Computed values

Task: estimate the r2SCAN meta-GGA result for MgSn₂O₅ (space group Cmcm) (calculated at 300 K).
Answer: cubic anharmonicity of the forces at classical thermal amplitudes as a percentage of the harmonic term 14, 100 × τ_4ph⁻¹/τ_total⁻¹ for heat-carrying modes 9 and off-diagonal contribution to lattice thermal conductivity in percent 3

Task: estimate the r2SCAN meta-GGA result for Sr₂ZnMnO₂S₂ (space group P3m1) (calculated at 300 K).
Answer: cubic anharmonicity of the forces at classical thermal amplitudes as a percentage of the harmonic term 21, 100 × τ_4ph⁻¹/τ_total⁻¹ for heat-carrying modes 10 and off-diagonal contribution to lattice thermal conductivity in percent 2

Task: estimate the r2SCAN meta-GGA result for CaAsP (space group Pm) (calculated at 600 K).
Answer: cubic anharmonicity of the forces at classical thermal amplitudes as a percentage of the harmonic term 28, 100 × τ_4ph⁻¹/τ_total⁻¹ for heat-carrying modes 9 and off-diagonal contribution to lattice thermal conductivity in percent 8

Task: estimate the r²SCAN+U result for CoPtF6 (space group P-31c) (at 600 K).
Answer: cubic anharmonicity of the forces at classical thermal amplitudes as a percentage of the harmonic term 24, 100 × τ_4ph⁻¹/τ_total⁻¹ for heat-carrying modes 15 and off-diagonal contribution to lattice thermal conductivity in percent 16

Q: What does r2SCAN meta-GGA give for HfTi₂Ni₄Sb₄ (space group I4̄2m) (calculated at 600 K)?
A: The cubic anharmonicity of the forces at classical thermal amplitudes as a percentage of the harmonic term is 19, the 100 × τ_4ph⁻¹/τ_total⁻¹ for heat-carrying modes is 4 and the off-diagonal contribution to lattice thermal conductivity in percent is 4.

Q: What does r2SCAN meta-GGA give for Mg3N2 (space group R-3c) (at 600 K)?
A: The cubic anharmonicity of the forces at classical thermal amplitudes as a percentage of the harmonic term is 21, the 100 × τ_4ph⁻¹/τ_total⁻¹ for heat-carrying modes is 7 and the off-diagonal contribution to lattice thermal conductivity in percent is 8.

Task: estimate the r²SCAN+rVV10 result for SrIrCl₆ (space group C2/c) (calculated at 300 K).
Answer: cubic anharmonicity of the forces at classical thermal amplitudes as a percentage of the harmonic term 18, 100 × τ_4ph⁻¹/τ_total⁻¹ for heat-carrying modes 13 and off-diagonal contribution to lattice thermal conductivity in percent 19

Q: What does r2SCAN meta-GGA give for marcasite-type nickel diselenide (calculated at 300 K)?
A: The cubic anharmonicity of the forces at classical thermal amplitudes as a percentage of the harmonic term is 18, the 100 × τ_4ph⁻¹/τ_total⁻¹ for heat-carrying modes is 10 and the off-diagonal contribution to lattice thermal conductivity in percent is 1.

Q: What does r2SCAN meta-GGA give for beta-dizirconium oxide phosphate (calculated at 300 K)?
A: The cubic anharmonicity of the forces at classical thermal amplitudes as a percentage of the harmonic term is 12, the 100 × τ_4ph⁻¹/τ_total⁻¹ for heat-carrying modes is 18 and the off-diagonal contribution to lattice thermal conductivity in percent is 11.

Task: estimate the r²SCAN+U result for Cr(SO₄)F (space group C2/c) (calculated at 300 K).
Answer: cubic anharmonicity of the forces at classical thermal amplitudes as a percentage of the harmonic term 13, 100 × τ_4ph⁻¹/τ_total⁻¹ for heat-carrying modes 21 and off-diagonal contribution to lattice thermal conductivity in percent 6

Q: What does r2SCAN meta-GGA give for BaLaZrN3 (space group P21/m) (at 300 K)?
A: The cubic anharmonicity of the forces at classical thermal amplitudes as a percentage of the harmonic term is 14, the 100 × τ_4ph⁻¹/τ_total⁻¹ for heat-carrying modes is 7 and the off-diagonal contribution to lattice thermal conductivity in percent is 10.

Task: estimate the r²SCAN+U result for Ca2SnVO6 (space group P21/c) (at 300 K).
Answer: cubic anharmonicity of the forces at classical thermal amplitudes as a percentage of the harmonic term 16, 100 × τ_4ph⁻¹/τ_total⁻¹ for heat-carrying modes 4 and off-diagonal contribution to lattice thermal conductivity in percent 10